r²SCAN+SOC run on orthorhombic strontium hafnate (Pnma, No. 62), conduction-band electrons finished: highest power factor over relaxation time (with a coefficient of at least 100 microvolt per K, 300 K) = 7.8 ×10¹⁰ W/(m K² s), highest power factor over relaxation time (with a coefficient of at least 100 microvolt per K, 600 K) = 29 ×10¹⁰ W/(m K² s)
HSE06+SOC run on AgScV2O7 (C2), holes finished: highest power factor over relaxation time (300 K) = 6.1 ×10¹⁰ W/(m K² s), highest power factor over relaxation time (600 K) = 9.2 ×10¹⁰ W/(m K² s), highest power factor over relaxation time (900 K) = 8.3 ×10¹⁰ W/(m K² s)
HSE06+SOC run on sodalite-type Ca4Al6O12S (I-43m, No. 217), hole carriers (remark: The holes are so heavy that they may hop rather than move in bands, which the calculation assumes) finished: highest power factor over relaxation time (300 K) = 0.30 ×10¹⁰ W/(m K² s), highest power factor over relaxation time (600 K) = 0.18 ×10¹⁰ W/(m K² s), highest power factor over relaxation time (900 K) = 0.13 ×10¹⁰ W/(m K² s)
HSE06+SOC run on monoclinic Sr5Ga6O14 (P21/c, No. 14), hole carriers (remark: The holes are so heavy that they may hop rather than move in bands, which the calculation assumes) finished: highest power factor over relaxation time (300 K) = 4.1 ×10¹⁰ W/(m K² s), highest power factor over relaxation time (600 K) = 3.7 ×10¹⁰ W/(m K² s), highest power factor over relaxation time (900 K) = 3.9 ×10¹⁰ W/(m K² s)
HSE06+SOC run on tetragonal BaGaAlSe4 (P4/nbm, No. 125), conduction-band electrons finished: highest power factor over relaxation time (with a coefficient of at least 100 microvolt per K, 300 K) = 2.5 ×10¹⁰ W/(m K² s), highest power factor over relaxation time (with a coefficient of at least 100 microvolt per K, 600 K) = 7.1 ×10¹⁰ W/(m K² s), highest power factor over relaxation time (with a coefficient of at least 100 microvolt per K, 900 K) = 18 ×10¹⁰ W/(m K² s)
r²SCAN+SOC run on β′-arsenic telluride, conduction-band electrons (remark: The undoped crystal's own electrons and holes change the coefficient by 10 μV/K or more up to 10¹⁹ per cm³ at 600 K and up to 10²⁰ at 900 K, and the second set's often at heavier doping and lower temperature too. Those values hang on the gap, and on giving electrons and holes the same relaxation time. r2SCAN usually makes a gap too narrow. In the DFT code and without spin-orbit coupling, HSE06 gives these bands a gap of 0.62 eV) finished: highest power factor over relaxation time (300 K) = 11 ×10¹⁰ W/(m K² s), highest power factor over relaxation time (600 K) = 32 ×10¹⁰ W/(m K² s), highest power factor over relaxation time (900 K) = 49 ×10¹⁰ W/(m K² s)
r²SCAN+SOC run on monoclinic Ba2SnSe2S2 (P21/m, No. 11), conduction-band electrons finished: highest power factor over relaxation time (300 K) = 4.7 ×10¹⁰ W/(m K² s), highest power factor over relaxation time (600 K) = 15 ×10¹⁰ W/(m K² s), highest power factor over relaxation time (900 K) = 25 ×10¹⁰ W/(m K² s)
r²SCAN+SOC run on triclinic ZnGa2Te3S (P1, No. 1), hole carriers finished: highest power factor over relaxation time (300 K) = 10 ×10¹⁰ W/(m K² s), highest power factor over relaxation time (600 K) = 31 ×10¹⁰ W/(m K² s), highest power factor over relaxation time (900 K) = 49 ×10¹⁰ W/(m K² s)
r²SCAN+SOC run on Sc4Zr3O12 (P1), electrons finished: highest power factor over relaxation time (300 K) = 4.7 ×10¹⁰ W/(m K² s), highest power factor over relaxation time (600 K) = 6.4 ×10¹⁰ W/(m K² s), highest power factor over relaxation time (900 K) = 7.5 ×10¹⁰ W/(m K² s)
HSE06+SOC run on monoclinic Ba6PtS5 (C2/m, No. 12), conduction-band electrons finished: highest power factor over relaxation time (300 K) = 14 ×10¹⁰ W/(m K² s), highest power factor over relaxation time (600 K) = 14 ×10¹⁰ W/(m K² s), highest power factor over relaxation time (900 K) = 14 ×10¹⁰ W/(m K² s)
r²SCAN+SOC run on orthorhombic strontium chlorate (Fdd2, No. 43), conduction-band electrons finished: highest power factor over relaxation time (300 K) = 10 ×10¹⁰ W/(m K² s), highest power factor over relaxation time (600 K) = 17 ×10¹⁰ W/(m K² s), highest power factor over relaxation time (900 K) = 18 ×10¹⁰ W/(m K² s)
r²SCAN+SOC run on trigonal InGeTe3 (P-31m, No. 162), conduction-band electrons (remark: The undoped crystal's own electrons and holes change the coefficient by 10 μV/K or more up to 10¹⁸ per cm³ at 600 K and up to 10¹⁹ at 900 K, and the second set's often at heavier doping and lower temperature too. Those values hang on the gap, and on giving electrons and holes the same relaxation time. r2SCAN usually makes a gap too narrow. HSE06 gives these bands a gap of 0.78 eV) finished: highest power factor over relaxation time (300 K) = 10 ×10¹⁰ W/(m K² s), highest power factor over relaxation time (600 K) = 29 ×10¹⁰ W/(m K² s), highest power factor over relaxation time (900 K) = 47 ×10¹⁰ W/(m K² s)
HSE06+SOC run on orthorhombic silver sulfate (Fddd, No. 70), conduction-band electrons finished: highest power factor over relaxation time (300 K) = 2.9 ×10¹⁰ W/(m K² s), highest power factor over relaxation time (600 K) = 8.1 ×10¹⁰ W/(m K² s), highest power factor over relaxation time (900 K) = 15 ×10¹⁰ W/(m K² s)
HSE06+SOC run on Sr2InTaO6 (C2/m), holes finished: highest power factor over relaxation time (300 K) = 30 ×10¹⁰ W/(m K² s), highest power factor over relaxation time (600 K) = 42 ×10¹⁰ W/(m K² s), highest power factor over relaxation time (900 K) = 45 ×10¹⁰ W/(m K² s)
HSE06+SOC run on rhombohedral CdIn4As4S (R3m, No. 160), conduction-band electrons finished: highest power factor over relaxation time (300 K) = 0.79 ×10¹⁰ W/(m K² s), highest power factor over relaxation time (600 K) = 2.2 ×10¹⁰ W/(m K² s), highest power factor over relaxation time (900 K) = 4.0 ×10¹⁰ W/(m K² s)
HSE06+SOC run on orthorhombic Ag5(AsO4)F2 (Amm2, No. 38), conduction-band electrons finished: highest power factor over relaxation time (300 K) = 2.5 ×10¹⁰ W/(m K² s), highest power factor over relaxation time (600 K) = 7.1 ×10¹⁰ W/(m K² s), highest power factor over relaxation time (900 K) = 13 ×10¹⁰ W/(m K² s)
r²SCAN+SOC run on rhombohedral Sr6CdSn(BO3)6 (R-3, No. 148), conduction-band electrons finished: highest power factor over relaxation time (300 K) = 3.1 ×10¹⁰ W/(m K² s), highest power factor over relaxation time (600 K) = 8.4 ×10¹⁰ W/(m K² s), highest power factor over relaxation time (900 K) = 15 ×10¹⁰ W/(m K² s)
HSE06+SOC run on olivine-type CaYGaO4, conduction-band electrons finished: highest power factor over relaxation time (300 K) = 2.7 ×10¹⁰ W/(m K² s), highest power factor over relaxation time (600 K) = 7.7 ×10¹⁰ W/(m K² s), highest power factor over relaxation time (900 K) = 14 ×10¹⁰ W/(m K² s)
r²SCAN+SOC run on orthorhombic Na2Ca2(CO3)3 (Amm2, No. 38), hole carriers finished: highest power factor over relaxation time (300 K) = 8.4 ×10¹⁰ W/(m K² s), highest power factor over relaxation time (600 K) = 16 ×10¹⁰ W/(m K² s), highest power factor over relaxation time (900 K) = 20 ×10¹⁰ W/(m K² s)
r²SCAN+SOC run on SnS (P-1), electrons (remark: The undoped crystal's own electrons and holes change the coefficient by 10 μV/K or more up to 10¹⁸ per cm³ at 900 K, and the second set's often at heavier doping and lower temperature too. Those values hang on the gap, and on giving electrons and holes the same relaxation time. r2SCAN usually makes a gap too narrow. HSE06 gives these bands a gap of 0.99 eV) finished: highest power factor over relaxation time (with a coefficient of at least 100 microvolt per K, 300 K) = 4.3 ×10¹⁰ W/(m K² s), highest power factor over relaxation time (with a coefficient of at least 100 microvolt per K, 600 K) = 13 ×10¹⁰ W/(m K² s), highest power factor over relaxation time (with a coefficient of at least 100 microvolt per K, 900 K) = 49 ×10¹⁰ W/(m K² s)
r²SCAN+SOC run on orthorhombic yttrium fluoride (Cmcm, No. 63), hole carriers finished: highest power factor over relaxation time (300 K) = 22 ×10¹⁰ W/(m K² s), highest power factor over relaxation time (600 K) = 26 ×10¹⁰ W/(m K² s), highest power factor over relaxation time (900 K) = 26 ×10¹⁰ W/(m K² s)
r²SCAN+SOC run on cubic ordered Ga0.25Al0.75P (P-43m, No. 215), conduction-band electrons finished: highest power factor over relaxation time (300 K) = 9.9 ×10¹⁰ W/(m K² s), highest power factor over relaxation time (600 K) = 31 ×10¹⁰ W/(m K² s), highest power factor over relaxation time (900 K) = 62 ×10¹⁰ W/(m K² s)
r²SCAN+SOC run on rhombohedral ordered MgTe0.25Se0.75 (R3m, No. 160), conduction-band electrons finished: highest power factor over relaxation time (300 K) = 1.9 ×10¹⁰ W/(m K² s), highest power factor over relaxation time (600 K) = 7.0 ×10¹⁰ W/(m K² s), highest power factor over relaxation time (900 K) = 18 ×10¹⁰ W/(m K² s)
r²SCAN+SOC run on CoP2 (P21/c), holes (remark: The undoped crystal's own electrons and holes change the coefficient by 10 μV/K or more up to 10¹⁹ per cm³ at 600 K and up to 10²⁰ at 900 K, and the second set's often at heavier doping and lower temperature too. Those values hang on the gap, and on giving electrons and holes the same relaxation time. r2SCAN usually makes a gap too narrow. HSE06 gives these bands a gap of 0.77 eV) finished: highest power factor over relaxation time (300 K) = 18 ×10¹⁰ W/(m K² s), highest power factor over relaxation time (600 K) = 46 ×10¹⁰ W/(m K² s), highest power factor over relaxation time (900 K) = 66 ×10¹⁰ W/(m K² s)